Computed values

Crystal, Space group, Case, Functional, Remark, Result
monoclinic NaEr(PO4)F, #12, -, DFT-r2SCAN, -, n(F 2p) per atom summed over filled states 5.6; normalized first moment of the occupied F 2p projected density of states about the VBM -3.00 eV
monoclinic Li5US5, #12, -, r²SCAN shifted to the HSE06 gap, -, refractive index at 589 nm in a direction 23° from the a axis 2.35; RI at 589 nm (along b) 2.38; 589 nm refractive index for polarization 43° off the c-axis 2.40
rhombohedral Ag3NSeO3, #161, "V_{N}, host decomposition products as atomic reservoirs", r²SCAN with HSE06 band edges, "Its formation energy is below zero at every Fermi level, so either the crystal takes up this defect in bulk, or a competing phase that would limit it isn't listed", formation energy at the VBM for charge state +1 -1.88 eV; formation energy at the VBM for charge state 0 -0.86 eV; formation energy at the VBM for charge state -1 0.53 eV
tetragonal NiPd9Zn2, #123, -, DFT-r2SCAN, -, average QTAIM charge of Ni 0.38 e; average QTAIM charge of Pd -0.17 e; average QTAIM charge of Zn 0.57 e
tetragonal WNiRhIr, #119, -, DFT-r2SCAN, -, interband part of Im ε(ω) at a photon energy of 0.5 eV 92; interband part of Im ε(ω) at a photon energy of 0.75 eV 53; interband part of Im ε(ω) at a photon energy of 1 eV 39; interband part of Im ε(ω) at a photon energy of 1.25 eV 34; interband part of Im ε(ω) at a photon energy of 1.5 eV 27; interband part of Im ε(ω) at a photon energy of 2 eV 32
trigonal LaAlWO6, #149, "Ce_{La}, 1 out of 6", DFT-PBEsol, -, unit-cell parameter a 5.057 Å; length of lattice vector c 5.130 Å; mean distance between the dopant and its 6 nearest neighbours 2.395 Å; ΔV/V (per-atom volumes) -0.410 %
rhombohedral CsRhS2, #166, -, r²SCANh, -, theoretical smallest valence-to-conduction band gap at the same k-point 2.185 eV
rhombohedral VS2, #160, -, r²SCAN+rVV10, -, splitting between the top valence band and the next same-spin band 0.84 eV